{"formula": "monoclinic InGaO₃", "xc": "DFT-LDA", "cell volume V [Å³]": 226.7, "number of formula units Z": 4}
{"formula": "LiEuIrH₆", "sg": "F-43m", "xc": "DFT (r2SCAN)", "unit cell volume [Å³]": 375.1, "number of formula units Z": 4}
{"formula": "VCo3B2", "sg": "P6/mmm", "xc": "DFT (PBE)", "cell volume (6 atoms) [Å³]": 57.24}
{"formula": "Ge₂ZrHfO₆", "sg": "Pmm2", "xc": "DFT (PBEsol)", "unit-cell volume (10 atoms) [Å³]": 136.2}
{"formula": "Hf₃SiO₈", "sg": "Pmm2", "xc": "PET-MAD-S 1.6 (machine-learned potential)", "unit cell volume (Z = 1) [Å³]": 129.9}
{"formula": "C₄F₆", "sg": "R-3m", "xc": "rVV10", "unit cell volume (hexagonal axes) [Å³]": 399.2, "number of formula units Z": 3}
{"formula": "Co₄Fe", "sg": "R-3m", "xc": "EAM (force field)", "volume of the unit cell (hexagonal axes, Z = 3) [Å³]": 168.2, "volume per atom [Å³]": 11.21}
{"formula": "PtS", "sg": "P4₂/m", "xc": "r²SCAN+D4", "volume of the unit cell [Å³]": 273.0, "number of formula units Z": 8}